Computed values

According to HSE06, interstitial N in amorphous LaAlO3 (mean over sites) (remark: this method failed its lab check; a learned potential made the glass) has a transition level above valence band (+1/0) of 2.22 eV, a transition level below conduction band (+1/0) of 3.04 eV, a transition level above valence band (0/-1) of 2.69 eV, a transition level below conduction band (0/-1) of 2.58 eV, a transition level above valence band (-1/-2) of 3.44 eV and a transition level below conduction band (-1/-2) of 1.82 eV. At the r²SCAN level, Rh3CuB2 (Ibam) shows a width of hyperbolic range of 0.00 eV and a mean interband ε2 from 800 to 2500 nm of 36. According to r²SCAN, Sc3RhCu (Cmcm) has a formation energy of -0.51 eV per atom. At the r²SCAN+U level, CuAs2O6 (C2/m) shows a field gradient Vzz (Cu) of 25.9 ×10²¹ V/m², a field gradient's asymmetry (Cu) of 0.09, a quadrupole coupling size (Cu) of 138 MHz, a highest NQR line (Cu) of 68.9 MHz, a field gradient Vzz (As) of -3.08 ×10²¹ V/m² and a field gradient's asymmetry (As) of 0.62. According to SevenNet-0 (machine-learned potential), CuMg5 (P4/mmm) (remark: without LO-TO splitting) has a highest zone-center phonon of 222 cm⁻¹. At the r²SCAN + spin-orbit coupling level, NiMnTe4 (P2/m) shows a magnetic anisotropy constant of 1.40 MJ/m³, a magnetic anisotropy energy of 1.3 meV per magnetic atom, a magnetic anisotropy field of 13 T, a magnetic hardness parameter of 4.96, a bound on the energy product of 14 kJ/m³ and a spin magnetisation of 0.27 T. Experiment gives Ta2C (P-3m1) a formation enthalpy of -210 kJ/mol (298.15 K). At the GGA-PBEsol level, Ta2C (Pnma) shows a formation energy of -0.65 eV per atom. At the r²SCAN+rVV10 with HSE06 band edges level, a cubic ZnS(110)/orthorhombic LaGaO3(001) stack shows a valence offset (film less substrate) of 1.87 eV and a conduction offset (film less substrate) of -0.234 eV. At the r²SCAN+rVV10 level, CoSeI (Pmmn) shows a magnetic moment of 0.03 μB per atom. At the LDA level, Sn2Ge3 (Imm2) shows a density of states within about 0.4 eV of the Fermi level of 0.119 states/eV per atom. At the HSE06 + spin-orbit coupling level, the junction between Al0.625Ga0.375As0.75Sb0.25 and In0.1875Al0.0625Ga0.75As, coherently strained to (001)-oriented GaAs shows an electron barrier from the first layer into the second of -0.373 eV, a hole barrier from the first layer into the second of 0.075 eV, a calculated first layer's gap of 1.420 eV and a calculated second layer's gap of 1.122 eV. According to r²SCAN, CuCdAlS3 (Cm) has an elastic constant (C11) of 125 GPa, an elastic constant (C12) of 45.7 GPa, an elastic constant (C13) of 58.4 GPa, an elastic constant (C22) of 122 GPa, an elastic constant (C23) of 57.9 GPa and an elastic constant (C33) of 114 GPa.